Simulation summary

At the TPSS level, cubic Pb₂TiMnO₆ (Fm3̄m) (remark: not the ground state) shows a total spin moment of 3.0 μB per formula unit. According to r²SCAN+rVV10, AgMg2InS4 (Pmn21) has a net magnetic moment of 0.00 μB per formula unit. At the LDA level, rhombohedral LiAgReI₆ (R3) (remark: another spin order may be lower) shows a net magnetic moment of 3.00 μB per formula unit. At the r2SCAN level, NaAuTe (Cmme) shows a magnetic moment of 0.00 μB/formula unit. At the r2SCAN level, tetragonal Sr₄TaO₆ (P4/mmm) shows a magnetic moment per formula unit of 0.00 μB. According to PBE, cubic Ba₂RuSnO₆ (Fm3̄m) (remark: other calculations of this phase find no net moment) has a magnetic moment of 2.19 μB per formula unit. At the HSE06 level, rhombohedral CaHgO₂ (R3̄m) shows a magnetic moment of 0.00 μB/formula unit. According to r2SCAN, monoclinic Co₄Rh (P2₁/m) has a net moment per formula unit of 8.19 μB. At the r2SCAN level, monoclinic CaIrO₄ (P2₁/c) shows a total magnetic moment of 0.00 μB/formula unit. According to r2SCAN, Mo2TcC (R-3m) has a total magnetic moment of 0.00 μB/formula unit. At the r²SCAN+D4 level, monoclinic (C₆O₂Cl₄)(Cl₂) (C2/c) shows a net moment per formula unit of 0.00 μB. According to r²SCAN+rVV10, monoclinic NpOF₃ (C2/m) has a magnetic moment per formula unit of 2.0 μB.